orthorhombic ZrScCu2Si2 (Pmn2_1, No. 31), superlattice with a 2 + 2 repeat
functional: r²SCAN
density: 5.700 g/cm³
mean distance to the nearest neighbour: 2.510 Å
lattice constant a: 3.958 Å
lattice constant b: 13.03 Å
lattice constant c: 7.217 Å
mean distance from Zr to its 16 nearest neighbours: 3.029 Å

H2CdO2 (Cm), +3% biaxial strain in the (001) plane
functional: r²SCAN
static dielectric constant: 7.4

rhombohedral Sc2MgS (R-3m, No. 166)
functional: r²SCAN
reflectance (450 nm): 54 %
reflectance (550 nm): 52 %
reflectance (633 nm): 51 %
reflectance (650 nm): 51 %

rhombohedral Ba6RhAu2Zn (R3, No. 146)
functional: r²SCAN
energy above hull: 77 meV/atom
cohesive energy: 3.00 eV/atom
density: 5.57 g/cm³
formation energy with spin-orbit coupling: -0.398 eV/atom

monoclinic BaSeS2 (C2/c, No. 15)
functional: r2SCAN+rVV10
bulk over shear modulus: 1.69
longitudinal sound speed: 2.92 km/s
transverse sound speed: 1.68 km/s
mean sound speed: 1.86 km/s
Debye temperature: 183 K
minimum lattice thermal conductivity: 0.38 W/(m K)

monoclinic C10H10Cl2 (P2_1, No. 4)
functional: HSE06
calculated least direct gap: 4.83 eV
calculated band gap with spin-orbit coupling: 4.65 eV

tetragonal SrCoZnP (P4/nmm, No. 129), V_P (q = 0), supercell size: 32 atoms
functional: PBEsol+DMFT
largest lasting moment of a d shell in the paramagnet: 0.224 μB
largest instantaneous moment of a d shell: 1.390 μB

rhombohedral SmOF, V_F
functional: HSE06
remark: further charges may be stable; 4f levels left out
transition level above valence band (+1/0): 4.87 eV
transition level below conduction band (+1/0): 1.37 eV
transition level above valence band (0/-1): 5.49 eV
transition level below conduction band (0/-1): 0.75 eV

Ca3Ti2O7(100) [Cmc2_1] on ZnO(11-20) [P6_3mc]
functional: r2SCAN+rVV10 with HSE06 band edges
valence offset (film less substrate): -0.954 eV
conduction offset (film less substrate): 0.557 eV

R-Nb2O5, conduction electrons
functional: r2SCAN+SOC
highest power factor over relaxation time (with a coefficient of at least 100 microvolt per K, 300 K): 4.4 ×10¹⁰ W/(m K² s)
highest power factor over relaxation time (with a coefficient of at least 100 microvolt per K, 600 K): 13 ×10¹⁰ W/(m K² s)

tetragonal Zr2NiPdAu2In2 (P-4m2, No. 115)
functional: r²SCAN
interband ε2 (3 eV): 15
interband ε2 (5 eV): 11

monoclinic SrCu(SeO3)2 (C2/c, No. 15), T/K = 600
functional: r²SCAN
lattice thermal conductivity: 1.6 W/(m K)
isotopically pure lattice thermal conductivity: 1.6 W/(m K)
lattice thermal conductivity in 100 nm grains: 1.4 W/(m K)
lattice thermal diffusivity: 0.62 mm²/s
isochoric heat capacity: 2.50 MJ/(m³ K)
heat capacity weighted anharmonic linewidth percent of frequency: 5.4